Calculated properties

When a (100) thin film of cobalt distannide (CoSn2) (thickness ~13 Å, Zr replacing the outermost Sn atoms) is calculated with mBEEF, the mean density of states in a window of roughly ±0.2 eV centred on E_F is 0.653 states/eV per atom.
We ran r2SCAN with HSE06 band edges on Bi vacancy in Sr4Bi2O9 (P21/c) (site 2b at 0.5 0 0) (remark: further charges may be stable) and found that its (3+/2+) CTL above the VBM is 1.15 eV, its (3+/2+) CTL below the CBM is 1.21 eV, its (2+/0) CTL above the VBM is 1.23 eV, its (2+/0) CTL below the CBM is 1.13 eV, its acceptor ionization energy (0/1-) is 1.43 eV and its (0/1-) CTL below the CBM is 0.93 eV.
When rhombohedral CGa4F6O (R3m) (at 1 gigapascals) is calculated with rVV10, the calculated E_g is 2.7 eV.
When negative charge carriers (e⁻) in trigonal BaCaCr2O8 (P-3m1) is calculated with r2SCAN + spin-orbit coupling, the peak τ-scaled power factor σS²/τ at 300 K is 16 ×10¹⁰ W/(m K² s), the peak τ-scaled power factor σS²/τ at 600 K is 17 ×10¹⁰ W/(m K² s) and the peak τ-scaled power factor σS²/τ at 900 K is 15 ×10¹⁰ W/(m K² s).